Computed values

PBEsol+DMFT at 600 K with a fixed double counting gives Ni2BeSi in P21 (double counting: fixed, bands: pbesol, kelvin: 600) a DMFT magnetic-ion character of the band-edge states (lesser of the two edge values, 0 if there is no gap or a broad band defines it) of 0.00 % and an electronic heat capacity coefficient by DMFT of 3.2 mJ/(mol K²). a learned potential, harmonic, at constant volume, without any electrons' part, on a structure that the potential relaxed and DFT didn't predicts that CaMg7V8O16 in P-1 has a constant-volume heat capacity CV at 298 K (MLIP, harmonic approximation) of 611 J/(mol K). r2SCAN meta-GGA predicts that Sr2CoRhIn4 in Amm2 has an energy above the convex hull of 130 meV/atom, an E_coh of 3.32 eV atom⁻¹, an electronic density of states at the Fermi level N(EF) of 0.50 per eV per atom, a band-structure Sommerfeld coefficient γ_band of 9.36 mJ/(mol K²) and a ρ of 6.78 g/cm3. PBEsol+DMFT gives Ti4O5 in I4/m (+3% uniaxial strain along [001], other dimensions held) a Sommerfeld parameter γ of 13.707 mJ/(mol K²).